Computed values

At the DFT-r2SCAN level, Y₂O₃ (R3̄c, rhombohedral) shows a ρ of 5.15 g/cc, an energy above the convex hull of competing phases of 50 meV/atom and a cohesive energy of 7.17 eV/atom. As measured, Y2O3 (bixbyite, Ia-3) has a density of 5.04 g/cm³. As measured, Y2O3 (cubic, Ia-3) has a cohesive energy of 7.2726 eV per atom (0 K).
At the r2SCAN+rVV10 level, amorphous Al61Si21Ti18 oxide (remark: a learned potential made the glass) shows a mass density of 3.073 g/cc, an elastic modulus of 120.117 GPa, a cation coordination number (mean) of 4.577, a bond length (mean) of 1.799 Å and a ΔE_form of -3.155 eV/atom.
At the r2SCAN+rVV10 level, InBiTeSe (R3̄m, rhombohedral) shows a ρ of 7.26 g/cc, an energy above the convex hull of competing phases of 90 meV/atom, a cohesive energy of 2.95 eV/atom and a density of states at the Fermi level of 0.03 per eV per atom.
At the DFT-r2SCAN level, Cs3K2Al3TiF18 (Cm) shows a ρ of 3.01 g/cc, an energy above the convex hull of competing phases of 49 meV/atom and a cohesive energy of 4.86 eV/atom.
At the DFT-r2SCAN level, Ga₈Ir₄Sc₃ (Fm3̄m, cubic) shows a ρ of 10.29 g/cc, an energy above the convex hull of competing phases of 12 meV/atom, a cohesive energy of 4.96 eV/atom and a density of states at the Fermi level of 0.34 per eV per atom.
According to r2SCAN+rVV10, Ga₂ZnSiS₆ (Cc, monoclinic) has a ρ of 3.40 g/cc, an energy above the convex hull of competing phases of 107 meV/atom and a cohesive energy of 3.85 eV/atom.
According to DFT-r2SCAN, Ti3N2 (P-3m1) has a ρ of 5.06 g/cc, an energy above the convex hull of competing phases of 86 meV/atom, a cohesive energy of 6.32 eV/atom and a density of states at the Fermi level of 0.67 per eV per atom.
According to DFT-r2SCAN, La2Fe4AlSi3 (Amm2) (no spin) has a ρ of 6.10 g/cc, a cohesive energy of 4.69 eV/atom and a density of states at the Fermi level of 0.638 per eV per atom.
At the r2SCAN+U level, Ag₂Ni₃Te₂O₉ (P1, triclinic) shows a ρ of 6.55 g/cc.
According to DFT-r2SCAN, amorphous iron-boron-phosphorus (76 at.% Fe, 9 at.% B and 15 at.% P) (remark: a learned potential made the glass) has a mass density of 7.10 g/cc.
According to DFT-r2SCAN, PtZrHf₂ (P4/mmm, tetragonal) has a ρ of 13.25 g/cc, a ⟨dNN⟩ of 2.919 Å, a lattice parameter along the a axis of 3.323 Å, a lattice parameter c of 7.303 Å and a mean bond length between the Pt site and its 8 nearest neighbours of 2.858 Å.
According to DFT-r2SCAN, Sr₂AgB₂O₆ (C2/m, monoclinic) has a ρ of 4.80 g/cc, an energy above the convex hull of competing phases of 13 meV/atom and a cohesive energy of 5.76 eV/atom.